## TiSeHI (Cm)
DFT-LDA results
unit-cell volume: 140.4 Å³
number of formula units Z: 2

## hexagonal Pt2PbGa2 (P6_3/mmc)
DFT-LDA results
unit-cell volume (10 atoms): 186.0 Å³
volume per atom: 18.60 Å³

## tetragonal Mg14AgIn (P4/mmm)
r²SCAN results
unit-cell volume: 347.8 Å³
number of atoms in the cell: 16

## Sc2Sb2Se3Te3 (Cm)
DFT-LDA results
unit-cell volume: 521.8 Å³
number of formula units Z: 2

## tetragonal K4Mg3H10 (I4/mmm)
r²SCAN results
unit-cell volume: 471.6 Å³
number of atoms in the cell: 34

## Ba3La (Cmmm)
DFT-LDA results
unit-cell volume: 369.2 Å³
number of atoms in the cell: 8

## orthorhombic Mg2Zn2SeTe3 (Fmm2)
r²SCAN results
unit-cell volume: 937.8 Å³
number of formula units Z: 4

## chalcopyrite ZnSiSb2
r²SCAN+D4 results
unit-cell volume: 434.2 Å³
number of formula units Z: 4

## C20H8CoN6S8 (P-1)
r²SCAN+rVV10 results
unit-cell volume (43 atoms): 579.2 Å³
volume per atom: 13.47 Å³

## Cd7S4Se3 (R3m)
GGA-PBEsol results
unit-cell volume (hexagonal axes, Z = 3): 1102 Å³

## monoclinic Ga2CrO5 (P2/m)
r²SCAN+U results
unit-cell volume: 660.5 Å³
number of formula units Z: 8

## tetragonal Ni2AuCuIn8 (P422)
PET-OMat-S (machine-learned potential) results
unit-cell volume (Z = 1): 241.2 Å³